Computed values

| Crystal | Space group | Case | Theory | Remark | Result |
|---|---|---|---|---|---|
| PdNiAuIn | Pmmm | biaxial ε<sub>∥</sub> = -2%, (001) plane | SevenNet-0 (machine-learned potential) | doubtful: it relaxed to a cell whose proportions differ from the given one's by over 8% | lowest zone-center optical phonon frequency (negative if imaginary) 48.52 cm⁻¹ |
| ScIrFeGa | F-43m | - | r²SCAN | doubtful: the run may have ended in a false, metastable or unconverged electronic or spin state | lowest zone-center optical phonon frequency (negative if imaginary) -83.85 cm⁻¹ |
| Y2CBr2 | R-3m | +1.2% shear strain between [11-20] and [0001] | rVV10 | - | lowest zone-center optical phonon frequency (negative if imaginary) 75.71 cm⁻¹ |
| Ga<sub>4</sub>N<sub>3</sub>P | P3m1 | - | GGA-PBEsol | - | lowest zone-center optical phonon frequency (negative if imaginary) 69.32 cm⁻¹ |
| V3S5Se | P3m1 | on the lattice of Mo3S5Se | r2SCAN+D3(BJ) | - | lowest zone-center optical phonon frequency (negative if imaginary) 23.08 cm⁻¹ |
| HfGa<sub>2</sub> | Cmcm | - | HSE | - | lowest zone-center optical phonon frequency (negative if imaginary) 69.66 cm⁻¹ |
| CdZn4Se4Te | R3m | at 1.5 GPa | Stillinger-Weber (force field) | - | lowest zone-center optical phonon frequency (negative if imaginary) 37.43 cm⁻¹ |
| VTaP<sub>2</sub> | P-3m1 | - | PET-OMat-S (machine-learned potential) | - | lowest zone-center optical phonon frequency (negative if imaginary) 180.5 cm⁻¹ |
| SeS | P1 | +3% biaxial strain in the (010) plane | HSE06+D3 | - | lowest zone-center optical phonon frequency (negative if imaginary) 53.00 cm⁻¹ |
| RaGa2H6 | R3m | - | GGA-PBEsol | - | lowest zone-center optical phonon frequency (negative if imaginary) -231.3 cm⁻¹; mean electronic dielectric constant ε<sub>∞</sub> 3.987; isotropically averaged refractive index n(λ → ∞) 1.997; birefringence (n<sub>e</sub> − n<sub>o</sub>) -0.082 |
| YSO | Cmce | - | GGA-PBEsol | - | lowest zone-center optical phonon frequency (negative if imaginary) 74.26 cm⁻¹; mean electronic dielectric constant ε<sub>∞</sub> 6.402; average κ<sub>L</sub> at 300 K 5.077 W/(m K); mean κ<sub>lat</sub> of the monoisotopic crystal at T = 300 K 5.090 W/(m K); isotropically averaged refractive index n(λ → ∞) 2.530 |
| CuSc<sub>2</sub>InN | P4/mmm | - | HSE | - | lowest zone-center optical phonon frequency (negative if imaginary) 85.33 cm⁻¹ |
| TeS<sub>2</sub> | R-3m | biaxial ε<sub>∥</sub> = -2%, (0001) plane | vdW-DF3-opt2 | - | lowest zone-center optical phonon frequency (negative if imaginary) 121.5 cm⁻¹ |
| Nb<sub>2</sub>Pd | I4/mcm | biaxial ε<sub>∥</sub> = -1.6%, (001) plane | MACE-MPA-0 (machine-learned potential) | - | lowest zone-center optical phonon frequency (negative if imaginary) 82.18 cm⁻¹ |
| Cs<sub>2</sub>NaInCl<sub>4</sub> | P2/m | - | GGA-PBEsol | - | lowest zone-center optical phonon frequency (negative if imaginary) 19.28 cm⁻¹; mean electronic dielectric constant ε<sub>∞</sub> 3.107; isotropically averaged refractive index n(λ → ∞) 1.763 |
| Zr<sub>2</sub>PdSb<sub>3</sub> | P-4m2 | - | PET-OMat-S (machine-learned potential) | - | lowest zone-center optical phonon frequency (negative if imaginary) 71.57 cm⁻¹ |
| K2NiF4-type Sr<sub>2</sub>MnO<sub>4</sub> | - | - | SevenNet-l3i5 (machine-learned potential) | not the ground state | lowest zone-center optical phonon frequency (negative if imaginary) 111.4 cm⁻¹ |
| Cu<sub>2</sub>GaBS<sub>4</sub> | I-4 | +3% axial strain in the [100] direction | LC-ωPBE | - | lowest zone-center optical phonon frequency (negative if imaginary) 87.50 cm⁻¹ |
| Li2Ca2BrCl5 | P1 | - | HSEsol | - | lowest zone-center optical phonon frequency (negative if imaginary) 64.24 cm⁻¹ |
| BaTeI | Immm | - | GGA-PBEsol | - | lowest zone-center optical phonon frequency (negative if imaginary) 25.54 cm⁻¹ |
| Be<sub>3</sub>ZnSeTe<sub>3</sub> | Pm | - | MACE-MPA-0 (machine-learned potential) | - | lowest zone-center optical phonon frequency (negative if imaginary) 54.95 cm⁻¹ |
| Ti<sub>2</sub>NbSi<sub>2</sub> | P4/mbm | +1.5% axial strain in the [110] direction | HSE | - | lowest zone-center optical phonon frequency (negative if imaginary) 124.5 cm⁻¹ |
| LaIr<sub>3</sub>Pt<sub>2</sub> | P6/mmm | - | r²SCAN | - | lowest zone-center optical phonon frequency (negative if imaginary) 50.43 cm⁻¹ |
| Ni2In2Ge | P-3m1 | - | GGA-PBEsol | - | lowest zone-center optical phonon frequency (negative if imaginary) 106.6 cm⁻¹; phonon resistivity ρ<sub>ph</sub> perpendicular to c at T = 300 K 9.993 μΩ cm; phonon resistivity ρ<sub>ph</sub> parallel to c at T = 300 K 26.64 μΩ cm; λ<sub>ep</sub> 0.229; mean free path of electrons at 300 K 13.29 nm |